Simulation summary

Within r2SCAN+U, YMnTeO6 in C2/c is found to have an Y root mean square displacement (1D RMSD) at 298 K of 0.070 Å, a Mn root mean square displacement (1D RMSD) at 298 K of 0.066 Å, a Te root mean square displacement (1D RMSD) at 298 K of 0.057 Å and an O root mean square displacement (1D RMSD) at 298 K of 0.080 Å.
Within r2SCAN, La2AgAl5 in Cmcm is found to have a λ at the reflectance dip of 500 nm and a minimum reflectance of the dip of 57 %.
Within r2SCAN, YH2 on AlN(000-1) is found to have an areal energy density of the interface of 1.39 J m-2.
V5Mo4Re in P4/mmm was studied in r2SCAN, where its bare Drude plasma energy equals 7.08 eV, its minimum unscreened ħω_p over polarizations equals 6.46 eV, its first (lowest) plasmon energy equals 11.42 eV, its LSPR quality factor −ε′/ε″ (λ = 633 nm) equals 0.04, its opaque-surface solar absorptance α_sol equals 34 % and its daylight transmission at 10 nm thickness equals 16 %.
Within r2SCAN, EuSiN2 in I-42d is found to have a saturation magnetization of 1.58 T.
Mg2OS in Pmmn was studied in r2SCAN, where its atomic volume equals 13.9 Å^3/atom.
Al2Si2O7 in C2/c was studied in r2SCAN, where its Fröhlich coupling constant α for electrons equals 1.70, its e⁻ polaron binding energy equals 170 meV, its electron polaron effective mass equals 0.61 m_0, its dimensionless Fröhlich hole–phonon coupling constant equals 5.79 and its average ħω_LO equals 98 meV.
Within r2SCAN, Zr2PdPtSn2 in Pm is found to have a 4d-projected electron count per Zr site in the occupied bands of 2.9, a normalized first moment of the occupied Zr 4d projected density of states about the VBM of -2.11 eV, a 4d-projected electron count per Pd site in the occupied bands of 9.2, a normalized first moment of the occupied Pd 4d projected density of states about the VBM of -3.81 eV, a 5d-projected electron count per Pt site in the occupied bands of 8.9 and a normalized first moment of the occupied Pt 5d projected density of states about the VBM of -3.91 eV.
Ti2Nb4CN5 in P3m1 was studied in PET-OMat-S (machine-learned potential), where its frequency of the lowest Γ-point optical mode (negative values denote imaginary frequencies) equals 72.27 1/cm.
Within r2SCAN, HfNF in P2_1/c (evaluated at temperature T = 600 K) is found to have a 50% thermal conductivity accumulation frequency at 100 nm grain size of 141 1/cm and a 90% thermal conductivity accumulation frequency at 100 nm grain size of 626 1/cm.
rhombohedral InF3(01-12) covered by orthorhombic Pd2B(101) was studied in r2SCAN+rVV10, where its smallest cross-interface atomic separation equals 1.39 Å and its interface dipole (ID) equals -1.90 eV.
the 2D heterostructure Cu2WS4/MoSi2N4 was studied in r2SCAN+rVV10 with HSE06 band edges (remark: this method failed a lab check: barrier for holes), where its valence band lineup (bottom layer measured from the top layer) equals 0.402 eV.
HgCdTe2 in Pnma was studied in r2SCAN+rVV10, where its electron density-of-states effective mass equals 0.16 m_0, its effective conduction band density of states (300 K) equals 1.6e+18 per cm³, its CB1–CB2 separation equals 0.46 eV, its hole effective mass mh* equals 0.34 m_0, its mh* (DOS) equals 0.63 m_0 and its effective density of states at the valence band edge at room temperature equals 1.3e+19 per cm³.
zinc metaarsenite in P4_2/mbc was studied in r2SCAN, where its Zn phonon band center equals 176 1/cm, its As phonon band center equals 226 1/cm and its O phonon band center equals 425 1/cm.
C22H30O4S2Si2 in P-1 was studied in r2SCAN+rVV10, where its average Bader volume per H atom equals 6.5 Å3, its average Bader volume per Si atom equals 4.5 Å3, its average Bader volume per C atom equals 13.0 Å3, its average Bader volume per O atom equals 18.2 Å3 and its average Bader volume per S atom equals 6.9 Å3.
Within r2SCAN, the (111) surface of thortveitite-type scandium pyrogermanate in C2/m (O-terminated, with O and Sc beneath) is found to have a computed electronic band gap of the surface of 4.29 eV.
Within r2SCAN+rVV10, a VS2 contact to ML arsenene is found to have an unrelaxed W_sep of 0.290 J m-2, a height of the monolayer above the substrate surface of 3.27 Å, a contact work function of 5.68 eV and a vacuum-level shift ΔE_vac upon sheet adsorption of -0.528 eV.
Within HSE06, cobalt phosphoselenide in Pbca is found to have a computed E_gap of 1.46 eV.
Within r2SCAN, the (100) surface of Ti3GeN in Pm-3m (slab: large) is found to have an energy of fluorine adsorption with the regularized-restored SCAN (r²SCAN) functional of -2.452 eV.
Within HSE06, Zn4SnSb in P4/mmm is found to have an atomic volume of 22.2 Å^3/atom.
Within HSE06, double perovskite strontium yttrium niobate is found to have a net magnetic moment μ of 0.00 μ_B/atom.
BaCaFeN2 in C2/m was studied in HSE06, where its computed lowest direct bandgap equals 1.73 eV and its computed Eg (with SOC) equals 1.70 eV.
CdMgS (Cd content 12.5%)/Ge, coherently strained to (110)-oriented Ge was studied in HSE06 + spin-orbit coupling (remark: this method failed a lab check: barrier for electrons), where its conduction band lineup (second layer measured from the first layer) equals -0.353 eV.
Within HSE06, Cs3BiPa2O9 in P-3m1 is found to have a computed E_gap of 2.57 eV.
Within r2SCAN+rVV10, C20H6F10N2 in P-1 is found to have an elastic stiffness C11 of 31.0 GPa, an elastic stiffness C12 of 12.1 GPa, an elastic stiffness C13 of 14.8 GPa, an elastic stiffness C22 of 37.3 GPa, an elastic stiffness C23 of 10.2 GPa and an elastic stiffness C33 of 19.2 GPa.
Within r2SCAN, the (001) surface of Mn3Os2Ir4 in I4/mmm is found to have a surface energy of 2.78 J m-2.
The (100) surface of half-Heusler titanium nickel tin in F-43m (Ni-terminated, with TiSn beneath and, on the other side, TiSn-terminated, with Ni beneath) was studied in r2SCAN, where its average surface energy equals 2.09 J m-2 and its mean direction-averaged surface stress (tensile positive) equals 1.7 N/m.
Nb5Cu in Cmmm (cell parameters taken from V5Cu) was studied in HSE06, where its frequency of the lowest Γ-point optical mode (negative values denote imaginary frequencies) equals 127.3 1/cm.
Within r2SCAN, K2PtPuO6 in Fm-3m is found to have a dNN(Pt–O) of 2.01 Å, a dNN(Pu–O) of 2.06 Å and a dNN(K–O) of 2.88 Å.
CsRb2InBr3Cl in Pm was studied in HSE06 (remark: doubtful), where its orientationally averaged effective hole mass (harmonic average) equals 2.545 m_0.
Within r2SCAN, Ni2CuAl in Cmmm is found to have a CIELAB lightness of 81, a CIE a* of 2, a CIELAB b* of 6 and a C* (CIELAB color) of 6.
Measurements on MgI2(H2O)8 (orthorhombic) find a density of 2.1 g/cm³ (298 K). Within r2SCAN+rVV10, MgI2·8H2O in Cmce is found to have a distance to the convex hull of 3 meV atom⁻¹, a cohesive energy of 3.54 eV/atom, a crystallographic density Dx of 2.26 g/cm³ and a ΔEf with SOC of -1.138 eV/atom.